DFT results

crystal & space group & functional & calculated onset energy in excess of the band gap E$_g$ [eV] & photon energy at which the direct absorption coefficient reaches 10 μm⁻¹ [eV] & linear absorption coefficient (direct transitions, 589 nm) [per μm] & ideal solar cell efficiency for a 0.5 μm thick absorber with direct absorption only [%] \\
\hline
CdNi4O8 & R-3m & r²SCAN+U shifted to the HSE06 gap & 0.61 & 2.97 & 1.7 & 15.3 \\
Tl2AgPu3O12 & C2/m & r²SCAN shifted to the HSE06 gap & 0.39 & 2.70 & 0.34 & 14.8 \\
tetragonal AgYSe$_2$ & P$\bar{4}$2$_1$m, #113 & r²SCAN shifted to the HSE06 gap & 0.53 & 3.03 & 0.0078 & 11.0 \\
trigonal In$_4$Bi$_2$S$_9$ & P$\bar{3}$c1, #165 & r²SCAN shifted to the HSE06 gap & 0.31 & 2.66 & 0.00 & 14.7 \\
Ca2SnGeN4 & Pmn21 & r²SCAN shifted to the HSE06 gap & 0.29 & 3.40 & 0.00 & 13.0 \\
orthorhombic IrInS & Pmn2$_1$, #31 & r²SCAN shifted to the HSE06 gap & 0.33 & 1.67 & 30 & 21.3 \\
triclinic Mo$_5$O$_{12}$F$_3$ & P1, #1 & r²SCAN+U shifted to the HSE06 gap & 0.35 & 0.68 & 11 & 2.3 \\
tetragonal TlAgAt$_2$ & I4/mcm, #140 & r²SCAN shifted to the HSE06 gap+SOC & 0.12 & 2.01 & 11 & 28.9 \\
Na2Li2PaS4 & C2/m & r²SCAN shifted to the HSE06 gap & 0.33 & 4.92 & 0.00 & 8.4 \\
monoclinic Bi$_2$YNa$_3$S$_6$ & C2/m, #12 & r²SCAN shifted to the HSE06 gap+SOC & 0.28 & 2.55 & 0.00 & 12.8 \\
trigonal Au$_3$CsSe$_2$ & P$\bar{3}$m1, #164 & r²SCAN shifted to the HSE06 gap+SOC & 0.14 & 2.83 & 0.00 & 13.5 \\
orthorhombic P & Amm2, #38 & r²SCAN+rVV10 shifted to the HSE06 gap & 0.41 & 2.32 & 3.6 & 19.1 \\